Computed values

1. cubic perovskite SrFeO3 in Pm-3m: r2SCAN+rVV10 unit cell volume (Z = 1) 55.60 Å³, volume per atom 11.12 Å³
2. Hf$_3$RhS$_6$ in #148: r2SCAN cell volume V (hexagonal axes) 583.9 Å³, number of atoms in the cell 30
3. MnGa$_4$ in #229: MACE-MPA-0 (machine-learned potential) unit cell volume (Z = 2) 179.0 Å³
4. LaW$_2$Al$_4$ in #139: r2SCAN cell volume 251.7 Å³, number of formula units Z 2
5. HfMoN2 in P-6m2: PBE unit cell volume 43.48 Å³, number of formula units Z 1
6. ordered Si$_{0.5}$Ge$_{0.5}$ in #156: GFN1-xTB (tight binding) unit cell volume (12 atoms) 276.8 Å³
7. Mg$_2$SnO$_4$ in #55: r2SCAN unit-cell volume 155.3 Å³, number of formula units Z 2
8. WSnS$_2$Te$_2$ in #44: PET-MAD-S 1.6 (machine-learned potential) cell volume (Z = 4) 673.8 Å³
9. Cu$_2$HgSnTeSe$_3$ in #8: optPBE-vdW volume of the conventional unit cell (16 atoms) 439.3 Å³
10. Zn$_2$SnTeSe$_3$ in #8: PET-MAD-S 1.6 (machine-learned potential) conventional cell volume 382.2 Å³, number of atoms in the cell 14
11. Y$_2$IrGa$_8$ in #123: r2SCAN volume of the conventional unit cell (11 atoms) 203.5 Å³, volume per atom 18.50 Å³
12. Ba$_2$ZrPbO$_6$ in #123: LDA volume of the unit cell (10 atoms) 148.2 Å³
13. Ru$_2$AuGa$_4$ in #139: BEEF-vdW unit cell volume 231.7 Å³, number of atoms in the cell 14
14. Ta3Zr3CN2 in P3m1: HSE06 conventional cell volume (9 atoms) 132.8 Å³
15. Ta$_3$VO$_{10}$ in #6: PBEsol conventional cell volume (Z = 1) 186.5 Å³
16. NaCdF3 in R3c: r2SCAN cell volume V (hexagonal axes, 30 atoms) 426.0 Å³